compound; space group; case; functional; remark; result
LiCuMn₃Se₄; P3m1; -; r2SCAN meta-GGA; -; bulk modulus 44 GPa
C₆H₁₂N₂S₂; P2₁/c; -; r2SCAN meta-GGA; -; r2SCAN gap without the coupling 4.21 eV
Cu₈P₇; P3̄m1; no spin; r²SCAN+rVV10; -; "density 5.47 g/cm³; cohesive energy 3.86 eV/atom; states at Fermi level 0.435 per eV per atom"
TlCoTc₂O₈; C2/m; -; r²SCAN+U; -; volume 16.9 Å³ per atom
Rb2PdNiH6; P-3m1; -; HSE06 hybrid DFT; doubtful; hole mass (harmonic mean over directions) 0.438 m_e
EuO₂; C2/m; -; r²SCAN shifted to the HSE06 gap; -; "onset of direct absorption at 1 per μm 3.35 eV; computed onset above band gap 0.01 eV; onset of direct absorption at 10 per μm 3.62 eV; direct absorption at 589 nm 0.00 per μm; efficiency of an ideal solar cell 0.5 μm thick by direct absorption 2.0 %"
C₂₂H₄₀N₆NiO₂; P1̄; -; r²SCAN+rVV10; -; "energy above hull 91 meV/atom; cohesive energy 4.47 eV/atom; density 1.45 g/cm³"
Sn₂Cd₃Se₃Te₂; R3̄m; -; HSE06 hybrid DFT; -; computed band gap 0.00 eV
AlBN₂; P3m1; +0.5% biaxial strain in the (0001) plane; HSEsol; -; computed band gap 5.52 eV
Y₃ScIn₄; -; (110) surface slab, about 10 Å thick; r2SCAN meta-GGA; -; work function 3.55 eV
Zr₇C₂; P6₃/mmc; -; r2SCAN meta-GGA; -; energy of formation -0.46 eV per atom
Li₂UV₂S₆; C2/m; -; r2SCAN meta-GGA; -; "nearest neighbours (V–S) 2.43 Å; nearest neighbours (Li–S) 2.54 Å; nearest neighbours (U–S) 2.62 Å"
CsKCo₂Cl₈; P1̄; -; HSE06 hybrid DFT; -; "sizes of the largest moments within atomic spheres (Co) 2.93 μB; sizes of the largest moments within atomic spheres (Cl) 0.17 μB"
cubic KMgH₃(110) on a cubic BaSnO₃(110) substrate, lattice match 2; -; -; r²SCAN+rVV10; -; "work of separation 2.37 J/m²; shortest distance across 1.89 Å; interface dipole -0.658 eV"
SrNiRuGa₂; I4̄m2; -; r2SCAN meta-GGA; -; "electrons per atom (filled shells, Ni 3d) 8.9; band centre from the Fermi level (filled shells, Ni 3d) -1.69 eV; electrons per atom (filled shells, Ru 4d) 7.6; band centre from the Fermi level (filled shells, Ru 4d) -2.02 eV; electrons per atom (filled shells, Ga 4s) 1.3; band centre from the Fermi level (filled shells, Ga 4s) -6.65 eV"
Ca₂Rh₂In; Immm; -; r2SCAN meta-GGA; -; volume 21.9 Å³ per atom
hexagonal YInO₃(101̄0) on a cubic Cu₂O(110) substrate; -; -; r²SCAN+rVV10; -; "work of separation 1.60 J/m²; shortest distance across 1.84 Å; interface dipole -0.540 eV"
ZrSiS₄; I4₁/a; -; HSE06 hybrid DFT; -; "density 3.684 g/cm³; mean distance to the nearest neighbour 2.223 Å; lattice constant a 5.832 Å; lattice constant c 13.12 Å; mean distance from the S site to its first shell of neighbours 2.148 Å"
Sc₃C₂F; Immm; -; r2SCAN meta-GGA; -; "colour CIELAB (L*) 64; colour CIELAB (a*) 0.00; colour CIELAB (b*) 4; colour CIELAB (C*) 4"
In₃GaSe₃S; Cm; +1.5% uniaxial strain along [001], other dimensions held; HSE06+D3(BJ); -; computed band gap 1.23 eV
KLiTe; Pnma; -; HSE06 hybrid DFT; -; computed band gap 3.34 eV
Mo₂Co₃Ir₃; Amm2; -; r2SCAN meta-GGA; -; "electrons per atom (filled shells, Mo 4d) 5.3; band centre from the Fermi level (filled shells, Mo 4d) -3.46 eV; electrons per atom (filled shells, Co 3d) 7.7; band centre from the Fermi level (filled shells, Co 3d) -2.41 eV; electrons per atom (filled shells, Ir 5d) 7.8; band centre from the Fermi level (filled shells, Ir 5d) -4.08 eV"
PbMnSn₂Cl₈; P1̄; -; r²SCAN+U+rVV10 shifted to the HSE06 gap; -; "refractive index at long wavelengths 2.06; electronic permittivity 4.23; refractive index at 589 nm 2.14; birefringence at long wavelengths 0.058; birefringence at 589 nm 0.061; Abbe number 17"
SrCuBi; P4/nmm; -; DFT (PBEsol); -; bulk modulus 44 GPa